DFT results

r2SCAN with HSE06 band edges gives N replacing Se in stannite CZGSe (I-42m) (remark: further charges may be stable) a number of unpaired electrons (q = 0) of 1 and a number of unpaired electrons (q = -1) of 0.00.